DFT results

[r²SCAN] chalcopyrite ZnSnP2 (I-42d): volume of the conventional unit cell (16 atoms) = 361.6 Å³
[r²SCAN] Ta₂AgCu (P4mm, tetragonal): volume of the conventional unit cell = 65.42 Å³, number of atoms in the cell = 4
[GFN1-xTB (tight binding)] InGa₂P₃ (Cmc2₁, orthorhombic): volume of the conventional unit cell = 561.4 Å³, number of atoms in the cell = 24
[r²SCAN] LiHfMnH₆ (F-43m, cubic): unit cell volume = 248.8 Å³, number of atoms in the cell = 36
[HSE06] Mn₄Ru₂Al₃Ga₃ (I4/mmm, tetragonal) (remark: doubtful: it relaxed to a cell whose proportions differ from the given one's by over 8%): unit cell volume = 351.2 Å³, number of formula units Z = 2
[r²SCAN+rVV10] La₃ZrSb₅ (P6₃/mcm, hexagonal): cell volume V (Z = 2) = 512.3 Å³
[PBEsol] Sc₂O₃ (R-3m, rhombohedral): unit cell volume (hexagonal axes, Z = 3) = 320.7 Å³, volume per atom = 21.38 Å³
[r²SCAN+rVV10] A15 Cr₃Si: cell volume V = 90.56 Å³, number of formula units Z = 2
[r²SCAN+U] Ba₁₆Co₁₅VO₄₈ (P-1, triclinic): unit cell volume (Z = 1) = 1066 Å³, volume per atom = 13.33 Å³
[vdW-DF-cx] GeReTeS2 (P21/c): unit cell volume = 868.0 Å³, number of formula units Z = 8, volume per atom = 21.70 Å³
[HSE03] GaIn₃P₄ (Pmn2₁, orthorhombic): volume of the unit cell = 389.4 Å³, number of formula units Z = 2
[r²SCAN+rVV10] Ge₂SiSe₆ (C2/c, monoclinic): volume of the conventional unit cell = 972.4 Å³, number of formula units Z = 4